Computed values

BiNa₃O₄ (space group P2/c, no. 13), gap: HSE06, wavelength: 589, thickness: 500; r²SCAN with independent particles and HSE06's gap, at 589 nm; refractive index at 589 nm, if that lies below the direct gap 2.01; birefringence at 589 nm, if that lies below the direct gap 0.102
perovskite cadmium metastannate, gap: HSE06, wavelength: 589, thickness: 500; r²SCAN with independent particles and HSE06's gap, at 589 nm; refractive index at 589 nm, if that lies below the direct gap 2.10; birefringence at 589 nm, if that lies below the direct gap 0.005